{"compound": "MnZr(AsO4)2", "space_group": "I-4m2", "method": "r²SCAN+U", "mean Bader charge (Mn) [e]": 1.64, "mean Bader charge (Zr) [e]": 2.77, "mean Bader charge (As) [e]": 2.84, "mean Bader charge (O) [e]": -1.26}
{"compound": "Ba2Au4SnBi3", "space_group": "P-4m2", "method": "r²SCAN+rVV10", "mean Bader charge (Ba) [e]": 1.33, "mean Bader charge (Au) [e]": -0.82, "mean Bader charge (Sn) [e]": 0.25, "mean Bader charge (Bi) [e]": 0.12}
{"compound": "La8Au2Al", "space_group": "Imm2, #44", "method": "DFT (r2SCAN)", "mean Bader charge (La) [e]": 0.74, "mean Bader charge (Au) [e]": -2.10, "mean Bader charge (Al) [e]": -1.75}
{"compound": "La2TiVO6", "space_group": "P21/c, #14", "method": "r²SCAN+U", "mean Bader charge (La) [e]": 2.13, "mean Bader charge (Ti) [e]": 2.31, "mean Bader charge (V) [e]": 1.61, "mean Bader charge (O) [e]": -1.36}
{"compound": "Cs6Rb2Au2O", "space_group": "C2/m", "method": "DFT (r2SCAN)", "mean Bader charge (Cs) [e]": 0.64, "mean Bader charge (Rb) [e]": -0.22, "mean Bader charge (Au) [e]": -0.99, "mean Bader charge (O) [e]": -1.46}
{"compound": "SrMn3(PO4)3", "space_group": "Imma, #74", "method": "r²SCAN+U", "mean Bader charge (Sr) [e]": 1.72, "mean Bader charge (Mn) [e]": 1.72, "mean Bader charge (P) [e]": 3.86, "mean Bader charge (O) [e]": -1.54}
{"compound": "Sr3W2O9", "space_group": "R-3c, #167", "method": "DFT (r2SCAN)", "mean Bader charge (Sr) [e]": 1.68, "mean Bader charge (W) [e]": 3.02, "mean Bader charge (O) [e]": -1.23}
{"compound": "Y3Pd2Zn3", "space_group": "P-62m, #189", "method": "DFT (r2SCAN)", "mean Bader charge (Y) [e]": 1.63, "mean Bader charge (Pd) [e]": -1.53, "mean Bader charge (Zn) [e]": -0.61}
{"compound": "YPdAg", "space_group": "I4mm", "method": "DFT (r2SCAN)", "mean Bader charge (Y) [e]": 1.69, "mean Bader charge (Pd) [e]": -1.05, "mean Bader charge (Ag) [e]": -0.64}
{"compound": "C10H6N8", "space_group": "P21/c, #14", "method": "r²SCAN+rVV10", "mean Bader charge (C) [e]": 0.68, "mean Bader charge (H) [e]": 0.10, "mean Bader charge (N) [e]": -0.92}
{"compound": "K3Ge(OH)S3·H2O", "space_group": "P-1, #2", "method": "DFT (r2SCAN)", "mean Bader charge (K) [e]": 0.85, "mean Bader charge (Ge) [e]": 1.66, "mean Bader charge (O) [e]": -1.28, "mean Bader charge (H) [e]": 0.58, "mean Bader charge (S) [e]": -1.12}
{"compound": "Sc2HfAl3", "space_group": "Imma, #74", "method": "DFT (r2SCAN)", "mean Bader charge (Sc) [e]": 1.24, "mean Bader charge (Hf) [e]": 0.58, "mean Bader charge (Al) [e]": -1.02}
{"compound": "SrAg4In2Al", "space_group": "R-3m, #166", "method": "DFT (r2SCAN)", "mean Bader charge (Sr) [e]": 1.40, "mean Bader charge (Ag) [e]": -0.68, "mean Bader charge (In) [e]": 0.11, "mean Bader charge (Al) [e]": 1.09}
{"compound": "Pr4N2Te3", "space_group": "Pnma, #62", "method": "r²SCAN+rVV10", "mean Bader charge (Pr) [e]": 1.83, "mean Bader charge (N) [e]": -1.73, "mean Bader charge (Te) [e]": -1.28}
{"compound": "Rb2Np2PuSe6", "space_group": "C2/m, #12", "method": "r²SCAN+rVV10", "mean Bader charge (Rb) [e]": 0.81, "mean Bader charge (Np) [e]": 1.84, "mean Bader charge (Pu) [e]": 1.77, "mean Bader charge (Se) [e]": -1.18}
{"compound": "Rb4TlLa3S8", "space_group": "R-3m", "method": "r²SCAN+rVV10", "mean Bader charge (Rb) [e]": 0.80, "mean Bader charge (Tl) [e]": 1.03, "mean Bader charge (La) [e]": 1.93, "mean Bader charge (S) [e]": -1.25}